First-principles data

Within r2SCAN+rVV10, ordered Cs$_{0.5}$K$_{1.5}$NaBi (space group P3m1, no. 156) is found to have an effective mass of electrons of 0.12 m0.

RbSn(SO$_{4}$)$_{2}$ (space group P-3, no. 147) was studied in r2SCAN meta-GGA, where its effective mass of electrons equals 1.90 m0.

Within WC, potassium rubidium cadmium phosphide (K$_{3}$RbCdP$_{2}$) (space group R3m, no. 160) is found to have an effective mass of electrons of 0.27 m0.

SrAg$_{2}$GeS$_{4}$ (space group Pmn2$_{1}$, no. 31) ((100) in-plane biaxial strain of +3%) was studied in WC, where its effective mass of electrons equals 0.21 m0.

Within r2SCAN+U+rVV10, molybdenum pentafluoride (space group C2/m, no. 12) is found to have an effective mass of electrons of 20.00 m0.

Within GGA-PBEsol, lanthanum niobium vanadium oxide (La$_{2}$NbVO$_{8}$) (space group I-4m2, no. 119) is found to have an effective mass of electrons of 1.42 m0.

SrZn(SO$_{4}$)$_{2}$ (space group R-3, no. 148) was studied in r2SCAN meta-GGA, where its effective mass of electrons equals 0.53 m0.

Within r2SCAN meta-GGA, RaSrZrSnO6 (space group F-43m) is found to have an effective mass of electrons of 0.47 m0.

A 2D form of Sb$_{2}$STe$_{2}$ (space group R-3m, no. 166) (2-layer) was studied in rVV10, where its effective mass of electrons equals 0.09 m0.

Within r2SCAN+rVV10, francium magnesium bismuth antimonide (FrMg$_{4}$Bi$_{2}$Sb) (space group P4/mmm, no. 123) is found to have an effective mass of electrons of 0.34 m0.

Within TASK, cesium gold arsenide (Cs$_{2}$AuAs) (space group Cmcm, no. 63) is found to have an effective mass of electrons of 0.43 m0.

rubidium silver calcium hydride (RbAgCaH$_{4}$) (space group I4mm, no. 107) was studied in OFR2, where its effective mass of electrons equals 1.13 m0.

Within r2SCAN+rVV10, strontium zinc tin selenide (SrZnSnSe$_{4}$) (space group Ama2, no. 40) is found to have an effective mass of electrons of 0.90 m0.

Within r2SCAN meta-GGA, Y$_{2}$GaSbO$_{7}$ (space group Imma, no. 74) is found to have an effective mass of electrons of 0.40 m0.

thallium lead beryllium fluoride (Tl$_{2}$PbBe$_{2}$F$_{8}$) (space group R-3m, no. 166) was studied in r2SCAN+rVV10, where its effective mass of electrons equals 1.10 m0.

Within r2SCAN meta-GGA, Cs2Pu2O7 (space group C2/m) is found to have an effective mass of electrons of 10.00 m0.